According to optB88-vdW, L12 Pd3Fe has a magnetic moment of 4.26 μB/formula unit.